Simulation summary

Calculations on Mn$_{3}$Rb$_{6}$Br$_{14}$ [No. 143] with r2SCAN+U+rVV10 yield a nearest neighbours (Mn–Br) of 2.49 Å and a nearest neighbours (Rb–Br) of 3.34 Å. With r2SCAN, we obtain for the In–F complex (In$_\text{Ge}$–F$_\text{i}$) in diamond-cubic Ge a binding energy (positive if they attract) (In_Ge(-1) + F_i(+1) → In_Ge–F_i(0)) of 0.65 eV and a binding energy (positive if they attract) (In_Ge(-1) + F_i(-1) → In_Ge–F_i(-2)) of -0.22 eV. Calculations on PaTlNa$_{2}$Te$_{4}$ [No. 10] with r2SCAN + SOC yield a valence spin splitting of 0.00 meV, a valence spin splitting coefficient α of 0.00 eV Å, a conduction spin splitting of 0.00 meV and a conduction spin splitting coefficient α of 0.00 eV Å. With HSE06, we obtain for a (10$\bar{1}$4)-oriented surface of SnSb$_{2}$Te$_{4}$ [No. 166] (top layer a half layer of Sn, then Te, from the bulk band edges) a surface electron affinity of 4.08 eV.